Simulation summary

trigonal YGaSb2 (P3m1) | MACE-MPA-0 (machine-learned potential) | volume of the unit cell (4 atoms) 141.7 Å³
trigonal In6As5P (P31m) | DFT (PBEsol) | unit cell volume 333.0 Å³ | number of atoms in the cell 12
cubic Ni6MgSc12 (Im-3) | r2SCAN meta-GGA | volume of the unit cell 744.8 Å³ | number of atoms in the cell 38 | volume per atom 19.60 Å³
hexagonal AuF3 (P6_122) | r²SCAN+rVV10 | cell volume 356.2 Å³ | number of atoms in the cell 24
hexagonal CuCaSb (P-6m2) | r2SCAN meta-GGA | unit cell volume 211.7 Å³ | number of formula units Z 3
Fe7Si4 (P-6m2) | PET-OMat-S (machine-learned potential) | conventional cell volume (11 atoms) 130.3 Å³
tetragonal In (I4/mmm) | BLYP (remark: doubtful) | volume of the conventional unit cell (2 atoms) 63.55 Å³
SnN2 (Pa-3) | r2SCAN meta-GGA | conventional cell volume (12 atoms) 131.6 Å³
trigonal Cu5NiRu2 (P3m1) | DFT (PBEsol) | cell volume V (Z = 1) 95.82 Å³ | volume per atom 11.98 Å³
orthorhombic AlGaPSb (Pmm2) | r²SCAN+D3(BJ) | unit cell volume 96.75 Å³ | number of formula units Z 1 | volume per atom 24.19 Å³
orthorhombic BGaAl3As5 (Imm2) | SevenNet-0 (machine-learned potential) | unit cell volume (Z = 2) 428.0 Å³
TiMnPt2 (I4/mmm) | HSE06 hybrid DFT | unit-cell volume (Z = 2) 121.2 Å³ | volume per atom 15.15 Å³